Calculated properties

## orthorhombic NdCuMnTe3 (Cmcm, orthorhombic)
r²SCAN results
energy of formation: -0.88 eV per atom

## tetragonal CrAuAl2 (P4/mmm, tetragonal)
r²SCAN results
energy of formation: -0.29 eV per atom